Computed values

At the r2SCAN level, the (102) surface plane of AgTaSi2O7 (P4bm) (remark: perhaps lowered by a distortion) shows a surface energy per unit area of 1.28 J/m².

According to PET-MAD-S 1.6 (machine-learned potential), HgPb2Sn3Te5Se (Cm) (remark: without LO-TO splitting) has an ω_max(Γ) of 124 cm-1.

At the r2SCAN+rVV10 level, MnTeS4 (P2/m) shows a mean Bader charge on manganese atoms of 1.32 e, a mean Bader charge on tellurium atoms of 1.27 e and a mean Bader charge on sulfur atoms of -0.65 e.

At the r2SCAN+U level, Ba2NiTe3O12 (R-3m) shows a mean Bader charge on barium atoms of 1.72 e, a mean Bader charge on nickel atoms of 1.41 e, a mean Bader charge on tellurium atoms of 3.44 e and a mean Bader charge on oxygen atoms of -1.26 e.